We ran HISS on orthorhombic ordered BaCdZn$_{0.5}$Hg$_{0.5}$Au$_{2}$ (space group C222) and found that its volume of the conventional unit cell (20 atoms) is 512.3 Å³ and its volume per atom is 25.61 Å³. We ran r2SCAN+U+rVV10 on triclinic Mn$_{2}$Sn$_{2}$O$_{5}$ (space group P-1) and found that its volume of the conventional unit cell is 983.5 Å³ and its number of formula units Z is 8. We ran SevenNet-l3i5 (machine-learned potential) on monoclinic InGa$_{4}$N$_{4}$Sb (space group Cm) and found that its volume of the conventional unit cell (Z = 2) is 305.6 Å³ and its volume per atom is 15.28 Å³. When tetragonal Na$_{3}$VO$_{4}$ (space group I-42m) is calculated with r²SCAN, the volume of the conventional unit cell (16 atoms) is 235.5 Å³ and the volume per atom is 14.72 Å³.